{"formula": "RhSn2", "sg": "Cmce", "xc": "r2SCAN meta-GGA", "unit cell volume [Å³]": 492.2, "number of formula units Z": 8}